Zn<sub>4</sub>Pb<sub>3</sub>Te<sub>7</sub> (Cm, #8) | hybrid DFT (HSE06) | unit cell volume: 997.8 Å³ | number of atoms in the cell: 28 | volume per atom: 35.64 Å³
InBiV2O8 (I-4m2) | LDA+U | unit cell volume: 315.2 Å³ | number of atoms in the cell: 24
clinoenstatite (MgSiO3) (P21/c) | rigid-ion Morse (force field) | unit cell volume (Z = 8): 429.3 Å³
A15 IrV<sub>3</sub> (Pm-3n, #223) | r²SCANh | unit cell volume (8 atoms): 106.5 Å³
rock-salt SrSe (Fm-3m) | DFT (PBEsol) | unit cell volume (Z = 4): 239.0 Å³
Tc<sub>2</sub>O<sub>3</sub>Br<sub>4</sub> (C2/m, #12) | r²SCAN+rVV10 | unit cell volume (18 atoms): 399.4 Å³
AlGa<sub>2</sub> (P4/mmm, #123) | DFT (PBEsol) | unit cell volume (Z = 1): 53.20 Å³
WNbTa<sub>4</sub>CN<sub>5</sub> (Pm, #6) | SevenNet-0 (machine-learned potential) | unit cell volume (Z = 1): 137.3 Å³
SrTiO<sub>3</sub> (STO) (Imma, #74) | PET-OMat-S (machine-learned potential) | unit cell volume (Z = 4): 244.8 Å³
Y4CoIrPd (P2/m) | HISS | unit cell volume (14 atoms): 310.8 Å³
delafossite palladium cobaltate | DFT (r2SCAN) | unit cell volume (hexagonal axes, Z = 3): 122.8 Å³
CaSi(BO3)2 (R-3) | DFT (r2SCAN) | unit cell volume (hexagonal axes, 30 atoms): 282.6 Å³